DFT results

Within DFT-r2SCAN, Cd4MnFe4Al6S20 (C2) is found to have a volume of the conventional unit cell of 1575 Å³ and a number of atoms in the cell of 70.
Within DFT-PBEsol, Ba3Y2S6 (I4/mmm) is found to have a conventional cell volume of 643.9 Å³ and a number of atoms in the cell of 22.
Within DFT (LDA), MgNi2Sb (Fm-3m) is found to have a unit-cell volume (16 atoms) of 217.9 Å³ and a volume per atom of 13.62 Å³.
Ta2FeAl3 (P63/mmc) was studied in DFT-r2SCAN, where its unit cell volume equals 178.2 Å³ and its number of atoms in the cell equals 12.
Zr4Ti2WBi (Amm2) was studied in HSE12s, where its cell volume (Z = 2) equals 331.7 Å³.
Within DFT-r2SCAN, Sr2Al8C7 (R-3m) is found to have a volume of the unit cell (hexagonal axes) of 662.0 Å³ and a number of formula units Z of 3.
Within r2SCAN+rVV10, sodium tetrafluoroantimonate (P21/c) is found to have a conventional cell volume (24 atoms) of 352.1 Å³.
Within PET-MAD-S 1.6 (machine-learned potential), TaW3CN3 (P3m1) is found to have a volume of the conventional unit cell of 83.39 Å³ and a number of formula units Z of 1.